Within r²SCAN, Sr₂MnRuO₆ in P4/m, no. 83 is found to have a unit cell volume of 466.8 Å³ and a number of atoms in the cell of 40.
InAlPSb in R3m was studied in LDA, where its unit cell volume (hexagonal axes) equals 321.9 Å³ and its number of formula units Z equals 3.
TaFeAuAl in F4̄3m, no. 216 was studied in LDA (remark: not the ground state), where its unit cell volume equals 234.9 Å³ and its number of formula units Z equals 4.
BiAu3O2Br2 in C2/m was studied in r²SCAN+rVV10, where its unit cell volume equals 343.4 Å³ and its number of formula units Z equals 2.